Task: estimate the DFT-PBEsol result for Ag4 La1 Mg2 (I4/mmm, No. 139).
Answer: incompressibility 74 GPa

Q: What does PET-OMat-S (machine-learned potential) give for B5 N4 P1 (Imm2, No. 44)?
A: The incompressibility is 292 GPa.

Task: estimate the r2SCAN, Reuss's bound at 300 K result for pyrite iron disulphide (Pa-3, No. 205).
Answer: incompressibility 149 GPa
Measurements on FeS2 (Pa-3) find a bulk modulus of 139.5 GPa (pyrite, 298 K).

Task: estimate the Stillinger-Weber (force field) result for ordered Cd0.5Zn0.5Te (P3m1, No. 156).
Answer: incompressibility 48 GPa